Simulation summary

CaMg3O2S2 [C2, #5]
functional: SevenNet-l3i5+D3(BJ) (machine-learned potential)
cell volume V (16 atoms): 258.6 Å³

Co3Pd5Ti [Imm2, #44]
functional: EAM (force field)
unit cell volume: 252.1 Å³
number of formula units Z: 2

AgLaPb [F-43m, #216]
functional: DFT (PBE)
cell volume V: 357.1 Å³
number of atoms in the cell: 12

Al4As3NaTe2 [Amm2, #38]
functional: HSEsol
conventional cell volume: 510.8 Å³
number of atoms in the cell: 20

Al7As6LiSe2 [Pmc21, #26]
functional: r²SCAN+rVV10
volume of the conventional unit cell: 729.0 Å³
number of formula units Z: 2

BaRuIn3 [Pm-3m]
functional: HSE06 hybrid DFT
unit cell volume: 138.4 Å³
number of formula units Z: 1

As2ScV [R-3m, #166]
functional: PET-OMat-S (machine-learned potential)
volume of the unit cell (hexagonal axes): 218.1 Å³
number of atoms in the cell: 12
volume per atom: 18.17 Å³

AuBaCuF6 [C2, #5]
functional: r²SCAN+D3(BJ)
unit cell volume (18 atoms): 279.9 Å³

Nb3TiMo4 [P4/mmm]
functional: HSE06 hybrid DFT
conventional cell volume (8 atoms): 129.6 Å³

Hf9PbPdZn3 [P4mm, #99]
functional: r²SCAN+rVV10
volume of the conventional unit cell (14 atoms): 277.3 Å³

Ca3Se4Sn [Pmmm, #47]
functional: SCAN
conventional cell volume (8 atoms): 212.2 Å³

PbSi5 [C2/m]
functional: HSE06 hybrid DFT
unit cell volume: 546.4 Å³
number of atoms in the cell: 24

monoclinic CuF2
functional: DFT (PBEsol)
unit cell volume (6 atoms): 67.32 Å³
volume per atom: 11.22 Å³

Pb2SSe2Sn2Te [P4/mmm, #123]
functional: DFT (PBEsol)
cell volume: 673.3 Å³
number of atoms in the cell: 24

Ca2LaY [P4mm, #99]
functional: WC
unit cell volume (Z = 1): 144.4 Å³

AlAs2B [R3m, #160]
functional: DFT (PBE)
volume of the conventional unit cell (hexagonal axes, Z = 3): 224.5 Å³

CsCuHg2Si2Te6 [P-1, #2]
functional: r²SCAN+rVV10
cell volume V: 820.1 Å³
number of atoms in the cell: 24

BeNiSi [P4/nmm, #129]
functional: r2SCAN meta-GGA
unit cell volume (Z = 2): 66.24 Å³
volume per atom: 11.04 Å³

Mo2Co [Fm-3m]
functional: DFT (PBEsol)
unit cell volume (Z = 4): 182.1 Å³

CeVO4 [I41/amd]
functional: PBE0
unit-cell volume: 354.5 Å³
number of formula units Z: 4

Li4O4Rh [P42/mcm, #132]
functional: r2SCAN meta-GGA
unit-cell volume: 200.2 Å³
number of atoms in the cell: 18

CuO5TeTi [P21/c, #14]
functional: r²SCAN+rVV10
cell volume (32 atoms): 397.1 Å³

chalcopyrite AgAlSe2 [I-42d, #122]
functional: r²SCAN+rVV10
cell volume V: 388.3 Å³
number of atoms in the cell: 16

RhV [Cmmm, #65]
functional: r2SCAN meta-GGA
cell volume V (8 atoms): 107.4 Å³

6H-BaO3Ti
functional: DFT (PBE)
unit cell volume: 404.0 Å³
number of formula units Z: 6
volume per atom: 13.47 Å³

SiV [P213, #198]
functional: HSE06 hybrid DFT
volume of the conventional unit cell (8 atoms): 103.0 Å³

Cs5(N3)Se2 [C2/c]
functional: r2SCAN meta-GGA
volume of the conventional unit cell: 1443 Å³
number of formula units Z: 4

In2N4SiZn [P21/c, #14]
functional: r2SCAN meta-GGA
unit cell volume (32 atoms): 415.4 Å³

Cs2OSb2Te3 [P1, #1]
functional: r2SCAN meta-GGA
cell volume: 330.3 Å³
number of atoms in the cell: 8

Ca3Ga2Hf2O12Si [I41/acd, #142]
functional: r2SCAN meta-GGA
cell volume V: 1970 Å³
number of atoms in the cell: 160

AuCu2Y4Zn [R-3m, #166]
functional: PET-OMAD-S (machine-learned potential)
volume of the unit cell (hexagonal axes, Z = 3): 507.9 Å³
volume per atom: 21.16 Å³

Cu3InSe4Sr [Ama2, #40]
functional: SevenNet-l3i5 (machine-learned potential)
unit-cell volume: 848.8 Å³
number of formula units Z: 4